Simulation summary

| compound | space group | theory | Fermi-level DOS including spin-orbit effects [per eV per atom] |
|---|---|---|---|
| Ba2Pt6SnSi | C2/m | r²SCAN | 0.27 |